DFT results

According to r²SCAN+DMFT at 600 K with a fixed double counting, TiPdAu2 (space group Pmmn) has a proportion of states on the magnetic ions at the poorer edge of the DMFT band gap, defined as 0 if the gap is absent or set by a broad band of 0.00 %.

At the r²SCAN+DMFT at 600 K with a fixed double counting level, B2 RuSi shows a proportion of states on the magnetic ions at the poorer edge of the DMFT band gap, defined as 0 if the gap is absent or set by a broad band of 0.00 %.